Ca2Pt3O8 [R-3m], at 300 K by r2SCAN => median heat-carrier speed in the most thermally conductive direction 2.3 km/s, median relaxation time of heat-carrying phonons along the highest-κ direction 35 ps
Pt2AlCrO8 [Immm], at 300 K by r2SCAN => median heat-carrier speed in the most thermally conductive direction 3.4 km/s, median relaxation time of heat-carrying phonons along the highest-κ direction 24 ps